r²SCAN gives a neutral C vacancy in 2H-SiC [P63mc] (C-rich) an E_f (unrelaxed) of 5.49 eV.
r2SCAN with HSE06 band edges gives VSn2 on AlAs(110) (remark: this method failed its lab check) an n-type barrier height of 1.08 eV and a p-type barrier height of 0.92 eV.
r²SCAN gives Ti2CuHg [P4/nmm] (remark: the magnetic order is undecided) a maximum local moment m_max of 0.62 Bohr magnetons, a spontaneous magnetization of 0.00 T, a magnitude of the spin polarisation of the Fermi-level density of states of 0.00 % and a magnetic energy difference ΔE = E_other − E_FM (lowest-energy other order) of 0.0 meV per magnetic atom.
r2SCAN+rVV10 predicts that La2ZnSb4 [P-4m2] has a density of states at the Fermi energy including spin-orbit interaction of 0.38 per eV per atom.
r²SCAN predicts that Ba2NH [R-3m] has a low-frequency dielectric constant of 75.3.
MACE-MPA-0 (machine-learned potential) predicts that CaMgCu2As2 [P-3m1] (remark: without LO-TO splitting) has a highest phonon wavenumber at q = 0 (without LO–TO splitting) of 219 cm^-1.
r²SCAN predicts that Cs2U2O7 [C2/m] has a low-frequency dielectric constant of 12.7.
r²SCAN gives Dy3ReO7 [C222_1] a rhenium electric field gradient (V_zz) of -14.9 ×10²¹ V/m², an asymmetry parameter of the electric field gradient at Re of 0.88, a Re quadrupolar coupling magnitude of 697 MHz and a Re NQR frequency ν_NQR (highest line) of 188 MHz.
r²SCAN gives BiZnF5 [C2/c] a band gap E_g neglecting spin-orbit coupling (r2SCAN) of 4.30 eV.
r2SCAN+rVV10 gives Al4(P2S6)3 [C2] an atomic volume of 20.5 Å3/atom.
HSE predicts that Ag2HgSiS4 [I-42m] has a theoretical smallest valence-to-conduction band separation at the same k-point of 1.70 eV, a theoretical E_g (with SOC) of 1.53 eV and a theoretical minimum vertical band gap in the presence of SOC of 1.68 eV.
GGA-PBEsol gives AcRh [P6_3/mmc] a K_0 of 83 GPa.
r²SCAN predicts that SrCu2Ga3 [P6/mmm] has an interband ε_2 at 0.5 eV of 19, an interband ε_2 at 0.75 eV of 14, an interband ε_2 at 1 eV of 30, an interband ε_2 at 1.25 eV of 48, an interband ε_2 at 1.5 eV of 34 and an interband ε_2 at 2 eV of 14.
HSE predicts that a vacant O site (Vac_O) in orthorhombic BaTiO3 (site 4e at 0.5 0.24 0.27) (remark: further charges may be stable; By its imaginary polar vibration the perfect crystal would distort at 0 K, and these numbers are for the undistorted form) has a trap level E_t − E_v (2+/+) of 3.34 eV and a trap depth E_c − E_t (2+/+) of 0.57 eV.
GGA-PBEsol predicts that Fr2CuAgO4 [Amm2] (+3% uniaxial strain along [100], other dimensions held) has a wavenumber of the lowest-lying optical phonon at the Brillouin zone centre (negative if imaginary) of 39.89 cm^-1.
HSE12s gives Cr replacing Al (Cr_Al) in 211 MAX phase Ta2AlC (1 in 8) a mean density of states in a window of roughly ±0.4 eV centred on E_F of 0.291 states/eV per atom, a spin polarization near E_F of 6.86 % and a highest spin magnetic moment among all atomic sites of 4.028 Bohr magnetons.
r²SCAN gives Zn2NCl [Pna2_1] an electron effective mass along [010] of 0.28 mₑ, a m_e*[001] of 0.29 mₑ and an electron effective mass along the a axis of 0.31 mₑ.
r²SCAN predicts that ZnMnAlS4 [Imma] has a zinc electric field gradient (V_zz) of -0.42 ×10²¹ V/m², an asymmetry parameter of the electric field gradient at Zn of 0.12, a Zn quadrupolar coupling magnitude of 1.24 MHz, a Zn NQR frequency ν_NQR (highest line) of 0.372 MHz, a manganese electric field gradient (V_zz) of 1.37 ×10²¹ V/m² and an asymmetry parameter of the electric field gradient at Mn of 0.15.
r²SCAN gives the 193Ir Mössbauer resonance in Mg6Ir2Au [P-3m1] an iridium isomer shift referenced to metallic iridium of 0.47 mm/s.
r²SCAN predicts that Pd5Au [Cmmm] has a heat of formation of -0.03 eV/atom.
r2SCAN+U predicts that CaMo2O4 [Pmmn] (at 300 K) has a third- to second-order force ratio F_3/F_2 in percent at classical thermal displacements of 16, a percent 4-phonon contribution to τ⁻¹ of heat-carrying phonons of 8 and a Wigner coherence term as a percentage of total κ_L of 4.
r²SCAN gives Pd8GaGe2 [Immm] a heat of formation of -0.47 eV/atom.
r²SCAN gives Ti2FeNiPd2Al2 [P-4m2] an atomic volume of 13.8 Å3/atom.
r2SCAN+rVV10 predicts that K3BiSc2Se6 [C2/m] has an energy above the convex hull of 6 meV atom⁻¹, a cohesion energy of 4.06 eV/atom, a density of 4.54 g/cc and an energy of formation including the spin-orbit interaction of -1.537 eV/atom.